Simulation summary

Y₃Ni₄Zn₂ (space group Amm2), compare: mixture by LDA => V_0 (LDA) 16.01 A^3/atom, E_f (LDA) -0.437 eV per atom